Ti5Si4 (Pnma) / DFT (r2SCAN) / magnetic moment per atom 0.0 μ_B/atom
molybdenum ditelluride (P63/mmc) / HSE06+D3 / magnetic moment per atom 0.0 μ_B/atom
ScMnGe (Pnma) / DFT (r2SCAN) / magnetic moment per atom 0.0 μ_B/atom
Fe7Cr6 (R-3m), (0001) in-plane biaxial strain of -1% / DFT (PBEsol) / magnetic moment per atom 0.2 μ_B/atom
LiCuP3O9 (P-1) / r2SCAN+U / magnetic moment per atom 0.1 μ_B/atom
Ti2FeIr2CuIn2 (P-4m2) / DFT (r2SCAN) / magnetic moment per atom 0.0 μ_B/atom
Ca3Ni8Cu (R-3m) / DFT (r2SCAN) / magnetic moment per atom 0.2 μ_B/atom
ZnCr5Se8 (F-43m) / DFT (r2SCAN) / magnetic moment per atom 1.1 μ_B/atom
BaCuO2(O2) (P-1) / r2SCAN+U / magnetic moment per atom 0.0 μ_B/atom
Rb2MnAs2 (Ibam) / DFT (r2SCAN) (remark: the magnetic order is undecided) / magnetic moment per atom 0.6 μ_B/atom
PdPt7 (Fm-3m) / DFT (r2SCAN) / magnetic moment per atom 0.2 μ_B/atom
TbVO3 (Pnma) / r2SCAN+U (remark: 4f moments left out) / magnetic moment per atom 0.0 μ_B/atom
orthorhombic terbium chromite / DFT (r2SCAN) (remark: 4f moments left out) / magnetic moment per atom 0.0 μ_B/atom
Zn3Pt6CoNi2 (C2/m), on the lattice of Mg3Pt6CoNi2 / AM05 / magnetic moment per atom 0.3 μ_B/atom
MnFeCo4Ga2 (R-3m), R-3m configuration, 100% heteroatomic pairs / DFT (r2SCAN) / magnetic moment per atom 1.2 μ_B/atom
ZrTaCo4 (F-43m) / DFT (r2SCAN) / magnetic moment per atom 0.8 μ_B/atom